Simulation summary

Task: estimate the DFT-r2SCAN result for IrMnSiTi in F-43m (at 600 K).
Answer: phonon frequency below which 50% of the heat is carried 95 cm⁻¹ and phonon frequency below which 90% of the heat is carried 291 cm⁻¹